compound; space group; functional; result
LaPtGe2; Cmcm, orthorhombic; DFT-PBEsol; "volume of the conventional unit cell 330.3 Å³; number of atoms in the cell 16"
TiTaAl2; P2/m, monoclinic; r²SCAN+rVV10; "volume of the conventional unit cell 66.74 Å³; number of atoms in the cell 4"
TiWNi4; C2/m; MACE-MPA-0 (machine-learned potential); "volume of the conventional unit cell (Z = 2) 149.5 Å³; volume per atom 12.46 Å³"
NbSI; F-43m, cubic; r²SCAN+rVV10; "volume of the conventional unit cell 1229 Å³; number of formula units Z 16"
Cs2In2Br3F3; R3m, rhombohedral; DFT (LDA); "volume of the conventional unit cell (hexagonal axes) 776.8 Å³; number of formula units Z 3"
Pd3Cu2Au3; Amm2, orthorhombic; DFT-r2SCAN; "volume of the conventional unit cell 242.5 Å³; number of formula units Z 2"
YbPa3O8; Pm-3m; DFT-r2SCAN; "volume of the conventional unit cell (Z = 1) 157.6 Å³; volume per atom 13.13 Å³"
NaCl-type MgTe; -; r²SCAN+rVV10; "volume of the conventional unit cell 208.6 Å³; number of atoms in the cell 8"
Heusler FeCo2Ge; Fm-3m, cubic; DFT-PBEsol; volume of the conventional unit cell (16 atoms) 181.5 Å³
vacancy-ordered double perovskite Cs2SnCl6; Fm-3m; DFT (LDA); "volume of the conventional unit cell 1007 Å³; number of atoms in the cell 36"
U2BeSi; Pmn2_1, orthorhombic; DFT-r2SCAN; "volume of the conventional unit cell 143.3 Å³; number of atoms in the cell 8"
SnTaSTe3; P3m1, trigonal; HSE06+D3(BJ); volume of the conventional unit cell (6 atoms) 152.4 Å³
NiCo2Cu2Al; Imm2, orthorhombic; DFT-PBEsol; "volume of the conventional unit cell 135.8 Å³; number of atoms in the cell 12"
AgCuH2O2; P-4m2, tetragonal; DFT-PBE; "volume of the conventional unit cell 62.24 Å³; number of formula units Z 1"
Hf3ZrIn2C2; P3m1, trigonal; DFT-r2SCAN; "volume of the conventional unit cell (8 atoms) 142.3 Å³; volume per atom 17.79 Å³"
TiV4Pt3; Cmmm, orthorhombic; DFT-PBEsol; volume of the conventional unit cell (16 atoms) 224.8 Å³